DFT results

NiSr2O4 (space group Fd-3m, cubic), (210) slab, top layer Ni, then O by r2SCAN => workfunction 4.0 eV
Pd2PtCo3, (100) thin film, ~11 Å thick, indexed on the ordered crystal's axes, outermost Pd replaced by Cu by PBEsol => workfunction 4.6 eV
MoZr2Mg (space group P4/mmm, tetragonal), (110) slab, 7.2 Å slab by r2SCAN+SOC => workfunction 4.1 eV
GaSc3O (space group Cmcm, orthorhombic), (110) slab, 12.7 Å slab by PBEsol => workfunction 3.1 eV
Ga3Ti2Zr3 (space group P63/mcm, hexagonal), (11-22) slab by r2SCAN => workfunction 3.8 eV
Ag2Y3La (space group P4/mmm, tetragonal), (110) slab, 10.1 Å slab by vdW-DF3-opt1 => workfunction 3.3 eV
In6Ni3La (space group Pmmn, orthorhombic), (001) slab, top layer a half layer of La, then 2 In by r2SCAN => workfunction 3.4 eV
RhCaN (space group P4/mmm, tetragonal), (110) slab, 10.1 Å slab by PBEsol => workfunction 3.4 eV
Ga3PtNb2 (space group P63/mmc, hexagonal), (10-10) slab, top layer Nb2Ga, then 2 Ga by r2SCAN => workfunction 4.1 eV
Zr4NiZn (space group I422), (100) surface, no spin by r2SCAN => workfunction 3.1 eV
Y4Ni3Pt (space group Pm), (100) surface, ending in YNi over YNi and Ni by r2SCAN => workfunction 3.0 eV
LiPt2Al (space group Fm-3m), (111) surface by r2SCAN => workfunction 3.5 eV